At the DFT-PBE level, Ru<sub>2</sub>TiTa (space group P4/mmm) shows a unit cell volume of 61.07 Å³ and a number of atoms in the cell of 4. At the DFT-HSE06 level, rhombohedral GaLaO<sub>3</sub> shows a unit cell volume (hexagonal axes) of 353.2 Å³ and a number of formula units Z of 6. According to DFT-PBEsol, TiNi<sub>4</sub>SiO<sub>8</sub> (space group F-43m) has a unit cell volume of 540.8 Å³ and a number of atoms in the cell of 56. At the PET-MAD-S 1.6+D3(BJ) (machine-learned potential) level, Zr<sub>2</sub>HfSe<sub>6</sub> (space group P-31c) shows a unit cell volume of 454.5 Å³ and a number of formula units Z of 2. According to rev-vdW-DF2, SnP<sub>2</sub>O<sub>6</sub>F<sub>2</sub> (space group P-3) has a unit cell volume (Z = 1) of 148.4 Å³. According to PET-MAD-S 1.6 (machine-learned potential), Ag<sub>4</sub>NaI<sub>5</sub> (space group C2/m) has a unit cell volume (Z = 2) of 596.3 Å³. At the PET-MAD-S 1.6 (machine-learned potential) level, TlF<sub>3</sub> (space group Pnma) shows a unit cell volume of 199.6 Å³, a number of formula units Z of 4 and a volume per atom of 12.47 Å³. According to SevenNet-0 (machine-learned potential), Rb<sub>3</sub>SeO<sub>4</sub>F (space group I4/mcm) has a unit cell volume (Z = 4) of 735.1 Å³.